Calculations on Ru₂VO₆ (P2₁/c) with r2SCAN+U yield an E_form of -1.7 eV per atom.
With PET-OMAD-S (machine-learned potential), we obtain for Zr₂Mg (I4/mmm) an E_form of 0.0 eV per atom.
With r2SCAN+D3(BJ), we obtain for Po₃P₂ (R3̄m) an E_form of 0.3 eV per atom.
With DFT (r2SCAN), we obtain for MgTi₆Pd₁₂ (R3̄) an E_form of -0.6 eV per atom.
Calculations on MgCd3Zn2Te6 (P3m1) with hybrid DFT (HSE06) yield an E_form of -0.7 eV per atom.
Experiment gives VN (Fm-3m) a formation enthalpy of -218 kJ/mol (face centred cubic). With PET-OMATPES (a learned potential that was trained on r2SCAN), at its own relaxed structure and not DFT's, we obtain for rock-salt vanadium(III) nitride (Fm3̄m) an E_form of -1.1 eV per atom.
Calculations on BaAg₂AlS₄ (I222) with DFT (r2SCAN) yield an E_form of -1.1 eV per atom.
Calculations on Tl₂SeBr₂Cl₄ (I4/m) with r2SCAN+rVV10 yield an E_form of -0.8 eV per atom.
With DFT-LDA, we obtain for AuAsO₂ (P2₁/m) an E_form of -0.8 eV per atom.
With DFT (r2SCAN), we obtain for LiAg₂Al (Fm3̄m) an E_form of -0.2 eV per atom.
With vdW-DF-cx, we obtain for Pb₄Ga₄GeS₁₂ (P4̄2₁c) an E_form of -0.6 eV per atom.
With DFT (r2SCAN), we obtain for YZnGaO₄ (C2) an E_form of -2.6 eV per atom.
With r2SCAN+rVV10, we obtain for In₂SnSe₅ (P1) an E_form of -0.5 eV per atom.
With DFT-LDA, we obtain for ScPd₄AlGa₂ (P4/mmm) (remark: doubtful: it includes the strain energy of another functional's geometry) an E_form of -0.8 eV per atom.
With DFT (r2SCAN), we obtain for LaNiGaN (P4/nmm) an E_form of -0.9 eV per atom.
With DFT (r2SCAN), we obtain for Mg₃AgZn₂ (Cmmm) an E_form of -0.1 eV per atom.
Calculations on Sc₃In₅ (Cmmm) with BEEF-vdW yield an E_form of -0.3 eV per atom.
With DFT (r2SCAN), we obtain for EuAl₂Si₂ (P3̄m1) an E_form of -0.4 eV per atom.
With DFT (PBE), we obtain for NdCo₃Ga₂ (P6/mmm) an E_form of -0.3 eV per atom.
Calculations on CoRh₂Ir (I4/mmm) with DFT (r2SCAN) yield an E_form of 0.0 eV per atom.
Calculations on GeSb₃Se₆ (R3) with optB86b-vdW yield an E_form of -0.1 eV per atom.
With DFT (r2SCAN), we obtain for CoRh (P-6m2) an E_form of 0.0 eV per atom.
With DFT (r2SCAN), we obtain for La₃PdGe₂ (Pnma) an E_form of -1.0 eV per atom.
With PBEsol+D3(BJ), we obtain for BeAlSiP₃ (Cc) (remark: doubtful: it includes the strain energy of another functional's geometry) an E_form of -0.4 eV per atom.